First-principles data

compound & symmetry & functional & remark & result \\
\hline
Ba$_2$UPuO$_6$ & I4/m, No. 87 & HSE06 & - & computed band gap 2.35 eV \\
UB$_4$O$_8$ & C2/c, No. 15 & r2SCAN+U & without LO-TO splitting & maximum zone-center phonon frequency (no LO-TO splitting) 1188 cm⁻¹ \\
Zr$_2$TiCu & P4/mmm, No. 123 & SCAN & - & computed band gap 0.00 eV \\
Pd$_2$Cu$_2$Au$_3$ & C2/m, No. 12 & r²SCAN & - & magnitude of C$_Q$(Cu) 5.53 MHz; Cu NQR frequency ν$_{NQR}$ (highest line) 2.84 MHz \\